formula & symmetry & case & functional & formation enthalpy [eV/atom] & experimental value \\
\hline
orthorhombic Au2GeSr & Cmcm, no. 63 & - & r2SCAN & -0.55 & - \\
monoclinic C7H12CuN5S3 & P21/m, no. 11 & - & r²SCAN+rVV10 & -0.11 & - \\
tetragonal Ge4La2Pt3Sc & P-4m2, no. 115 & - & r2SCAN & -1.06 & - \\
hexagonal Hf5In3Zn & P63/mcm, no. 193 & - & r2SCAN & -0.24 & - \\
Zr6CrAl2 & P-62m & - & r2SCAN & -0.20 & - \\
In3Se2 & R-3m & - & rev-vdW-DF2 & -0.40 & - \\
tetragonal MnO4Pb2 & P-421c, no. 114 & - & r2SCAN & -1.61 & - \\
orthorhombic CoH4Mg2 & Cmcm, no. 63 & - & r2SCAN & -0.24 & - \\
NF3·HF & Cm & no spin & r²SCAN+rVV10 & -0.89 & - \\
hexagonal InN2PbTi4 & P-6m2, no. 187 & - & PBEsol & -1.15 & - \\
CuAl0.5Ga0.5Se2 & I-42d & random alloy & r2SCAN & -0.66 & - \\
tetragonal Ni9Sn2Zn & P4/mmm, no. 123 & - & SevenNet-0 (machine-learned potential) & -0.16 & - \\
rhombohedral C2LiNiO6 & R-3, no. 148 & - & PBEsol & -1.40 & - \\
CrB-type BV & - & - & rSCAN & -0.91 & formation enthalpy -33.1 kcal/mol (298 K) \\
Mg2RuO4 & P4122 & - & HSE06 & -2.06 & - \\
LaCuAg2 & C2/c & - & r2SCAN & -0.20 & - \\